Simulation summary

Within revPBE+D3(BJ), CaAl$_2$Ge$_2$ (P$\bar{3}$m1) is found to have a formation energy of -0.40 eV per atom.
Within PBE, KZnAl$_3$Ge (Cmcm) (wavelength: 633, thickness: 10) is found to have a lowest of the three principal plasma energies of 1.61 eV, a reflectance (633 nm) of 64 %, a plasmonic quality factor −ε$_1$/ε$_2$ at 633 nm of 0.00, a lightness L* of 88, a red–green coordinate a* of -3 and a b* component in CIE L*a*b* color space of -5.
Within r2SCAN, WNi$_6$Be (P4/mmm) is found to have a computed E$_g$ of 0.00 eV.
Rb$_2$Pd$_3$Te$_4$ (Fddd) was studied in r2SCAN, where its Debye average elastic wave velocity (v$_m$) equals 1.27 km s⁻¹, its highest acoustic velocity v$_{max}$ over all propagation directions equals 2.60 km s⁻¹, its lowest elastic wave velocity along any direction equals 0.98 km s⁻¹, its longitudinal acoustic impedance of the polycrystalline aggregate equals 12.7 MRayl and its Cahill's glass limit of the phonon thermal conductivity at 300 K equals 0.25 W/mK.
Within r2SCAN, YGa$_2$AlN$_4$ (I$\bar{4}$m2) is found to have an effective mass of electrons of 0.28 m_0.
Within HSE06, NaYSe$_2$ (R$\bar{3}$m) (on the lattice of NaInSe2) is found to have a computed E$_g$ of 2.40 eV.
Within r2SCAN, Pd$_5$InS (P4/mmm) is found to have a magnetic moment of 0.00 μB/atom.
Within anisotropic Eliashberg theory in PBEsol, KTl$_2$ (Imma) is found to have a superconducting critical temperature T$_c$ (anisotropic Migdal–Eliashberg) of 2.9 K.